{"compound": "cubic magnesium peroxide", "space_group": "Pa-3", "system": "-0.5% biaxial strain in the (001) plane", "method": "PBEsol+D3(BJ)", "lowest optical phonon frequency at Γ (imaginary shown as negative) [cm⁻¹]": 215.4, "mean clamped-ion dielectric constant": 3.054, "long-wavelength refractive index n_∞ averaged over polarisation directions": 1.748}
{"compound": "tetragonal TaNi", "space_group": "P4/nmm", "system": "+1.5% biaxial strain in the (001) plane, other dimensions held", "method": "DFT (PBEsol)", "lowest optical phonon frequency at Γ (imaginary shown as negative) [cm⁻¹]": 135.2}
{"compound": "tetragonal Mg2Zn3O5", "space_group": "I-4m2", "system": "at 1.5 GPa", "method": "DFT (PBEsol)", "lowest optical phonon frequency at Γ (imaginary shown as negative) [cm⁻¹]": 75.06, "Tr(κ_L)/3 at 300 K [W m⁻¹ K⁻¹]": 27.48, "lattice thermal conductivity κ_⊥ (normal to c) at 300 K [W m⁻¹ K⁻¹]": 32.12, "direction-averaged lattice contribution to the thermal conductivity at 300 K with every element isotopically pure [W m⁻¹ K⁻¹]": 29.49}
{"compound": "monoclinic Hg3Zn3Se4Te2", "space_group": "Cm", "system": "at 1 GPa", "method": "DFT (PBEsol)", "lowest optical phonon frequency at Γ (imaginary shown as negative) [cm⁻¹]": 17.55}
{"compound": "rhombohedral CaLa2Ru", "space_group": "R-3m", "method": "HSE06 hybrid DFT", "lowest optical phonon frequency at Γ (imaginary shown as negative) [cm⁻¹]": 14.80}
{"compound": "orthorhombic La2Mn2O3Te2", "space_group": "Immm", "method": "r2SCAN meta-GGA", "lowest optical phonon frequency at Γ (imaginary shown as negative) [cm⁻¹]": 61.33}
{"compound": "cubic aluminum antimonide", "system": "+1.5% shear strain between [110] and [001]", "method": "optB88-vdW", "lowest optical phonon frequency at Γ (imaginary shown as negative) [cm⁻¹]": 304.7}
{"compound": "trigonal B4N2PAs", "space_group": "P3m1", "system": "at 6 GPa", "method": "GFN1-xTB (tight binding)", "lowest optical phonon frequency at Γ (imaginary shown as negative) [cm⁻¹]": 129.2}
{"compound": "monoclinic N2SeS2O2", "space_group": "C2/c", "system": "at 0.5 GPa", "method": "rVV10", "lowest optical phonon frequency at Γ (imaginary shown as negative) [cm⁻¹]": 43.02}
{"compound": "cubic platinum digermanide", "space_group": "Fm-3m", "method": "optB88-vdW", "lowest optical phonon frequency at Γ (imaginary shown as negative) [cm⁻¹]": 145.5}
{"compound": "Ca2MnO3", "space_group": "Immm", "method": "r2SCAN meta-GGA", "lowest optical phonon frequency at Γ (imaginary shown as negative) [cm⁻¹]": 176.7}
{"compound": "trigonal BaMoBiO6", "space_group": "P312", "method": "DFT (PBEsol)", "lowest optical phonon frequency at Γ (imaginary shown as negative) [cm⁻¹]": 45.15}
{"compound": "hexagonal MgTa3B8", "space_group": "P6/mmm", "method": "PET-OMat-S (machine-learned potential)", "lowest optical phonon frequency at Γ (imaginary shown as negative) [cm⁻¹]": 78.22}
{"compound": "monoclinic In2AlGaS4", "space_group": "Cm", "system": "+0.5% biaxial strain in the (010) plane", "method": "r2SCAN meta-GGA", "lowest optical phonon frequency at Γ (imaginary shown as negative) [cm⁻¹]": 36.38, "mean clamped-ion dielectric constant": 7.606, "long-wavelength refractive index n_∞ averaged over polarisation directions": 2.758}
{"compound": "Zr2N", "space_group": "P-3m1", "method": "r2SCAN meta-GGA", "lowest optical phonon frequency at Γ (imaginary shown as negative) [cm⁻¹]": 146.2}
{"compound": "Rb5CuSbAs", "space_group": "R3m", "system": "on the lattice of Cs5CuSbAs", "method": "PET-MAD-S 1.6 (machine-learned potential)", "lowest optical phonon frequency at Γ (imaginary shown as negative) [cm⁻¹]": 19.62}
{"compound": "Ga2S3", "space_group": "C2/m", "method": "rVV10", "lowest optical phonon frequency at Γ (imaginary shown as negative) [cm⁻¹]": 32.63}
{"compound": "trigonal SnGe6C", "space_group": "P3m1", "method": "r2SCAN meta-GGA", "lowest optical phonon frequency at Γ (imaginary shown as negative) [cm⁻¹]": 45.16}
{"compound": "tetragonal Rh2PdZn3", "space_group": "P4/mmm", "system": "at 8 GPa", "method": "PET-OMAD-S (machine-learned potential)", "lowest optical phonon frequency at Γ (imaginary shown as negative) [cm⁻¹]": 115.2}
{"compound": "Co8N", "space_group": "Fm-3m", "system": "on the lattice of Mn8N", "method": "MACE-MPA-0 (machine-learned potential)", "lowest optical phonon frequency at Γ (imaginary shown as negative) [cm⁻¹]": 98.52}
{"compound": "tetragonal Co2PdPt5", "space_group": "I4/mmm", "system": "+1.2% uniaxial strain along [001]", "method": "DFT (PBEsol)", "lowest optical phonon frequency at Γ (imaginary shown as negative) [cm⁻¹]": 58.86}
{"compound": "trigonal BaMgPd2Cd2", "space_group": "P-3m1", "method": "DFT (PBEsol)", "lowest optical phonon frequency at Γ (imaginary shown as negative) [cm⁻¹]": 45.58}
{"compound": "rhombohedral Ca2Ni3Ga", "space_group": "R-3m", "method": "SevenNet-l3i5 (machine-learned potential)", "lowest optical phonon frequency at Γ (imaginary shown as negative) [cm⁻¹]": 72.21}
{"compound": "LiHfIrSn", "space_group": "F-43m", "method": "r2SCAN meta-GGA", "lowest optical phonon frequency at Γ (imaginary shown as negative) [cm⁻¹]": 148.6, "mean clamped-ion dielectric constant": 14.88, "long-wavelength refractive index n_∞ averaged over polarisation directions": 3.857, "birefringence (n_e − n_o)": 0.000}
{"compound": "trigonal Ba3OS2", "space_group": "P-3m1", "system": "+0.8% uniaxial strain along [1-100]", "method": "DFT (PBEsol)", "lowest optical phonon frequency at Γ (imaginary shown as negative) [cm⁻¹]": 51.63}
{"compound": "monoclinic Ca2VN3", "space_group": "C2/c", "method": "DFT (PBEsol)", "lowest optical phonon frequency at Γ (imaginary shown as negative) [cm⁻¹]": -255.4}
{"compound": "orthorhombic MoPt3", "space_group": "Pmmn", "system": "+1.6% biaxial strain in the (100) plane, other dimensions held", "method": "r2SCAN meta-GGA", "lowest optical phonon frequency at Γ (imaginary shown as negative) [cm⁻¹]": 79.09}
{"compound": "monoclinic Pb2ZnO2Br2", "space_group": "C2/m", "system": "on the lattice of Pb2ZnO2I2", "method": "rVV10", "lowest optical phonon frequency at Γ (imaginary shown as negative) [cm⁻¹]": 37.49}
{"compound": "tetragonal Sc7AlN8", "space_group": "I4/mmm", "method": "SevenNet-l3i5+D3(BJ) (machine-learned potential)", "lowest optical phonon frequency at Γ (imaginary shown as negative) [cm⁻¹]": -106.2}
{"compound": "ε-titanium monoxide", "system": "-2.4% biaxial strain in the (10-10) plane, other dimensions held", "method": "HSE06 hybrid DFT", "lowest optical phonon frequency at Γ (imaginary shown as negative) [cm⁻¹]": 271.8}
{"compound": "tetragonal V2Ir3Ga", "space_group": "P4/mmm", "method": "r2SCAN meta-GGA", "lowest optical phonon frequency at Γ (imaginary shown as negative) [cm⁻¹]": 68.51}
{"compound": "hexagonal NiCo2SiGe", "space_group": "P-6m2", "method": "PET-OMat-S (machine-learned potential)", "lowest optical phonon frequency at Γ (imaginary shown as negative) [cm⁻¹]": 92.70}